Computed values

Formula & Space group & System & Method & Result \\
\hline
MoSi2-type Ti2Pd & I4/mmm & - & r2SCAN, harmonic & ω_upper/ω_lower of the lowest phonon gap (r2SCAN, 1 if none) 1.1; DFT-r2SCAN zero point energy 34.7 meV atom⁻¹; S_vib(298 K, r2SCAN) 93.0 J/(mol K) \\
Mg2HgSe3 & Cc & element: Hg & r2SCAN+rVV10, harmonic & ω_upper/ω_lower of the lowest phonon gap (r2SCAN, 1 if none) 1.54; DFT-r2SCAN zero point energy 30.2 meV atom⁻¹; S_vib(298 K, r2SCAN) 229.8 J/(mol K); mean vibration frequency of mercury atoms with the r²SCAN meta-GGA 59 cm^-1; average force constant of the Hg atoms from the r2SCAN meta-GGA 69 N/m \\
ZnNdSbO & P4/nmm & element: Zn & r2SCAN, harmonic & ω_upper/ω_lower of the lowest phonon gap (r2SCAN, 1 if none) 1.41; DFT-r2SCAN zero point energy 34.2 meV atom⁻¹; S_vib(298 K, r2SCAN) 140.0 J/(mol K); mean vibration frequency of zinc atoms with the r²SCAN meta-GGA 121 cm^-1; average force constant of the Zn atoms from the r2SCAN meta-GGA 65 N/m; r2SCAN rms vibrational amplitude of Zn per Cartesian direction at 0 K 0.0516 Å \\
Tb6Mg23 & Fm-3m & - & r2SCAN, harmonic & ω_upper/ω_lower of the lowest phonon gap (r2SCAN, 1 if none) 1.22; DFT-r2SCAN zero point energy 31.5 meV atom⁻¹; S_vib(298 K, r2SCAN) 980 J/(mol K) \\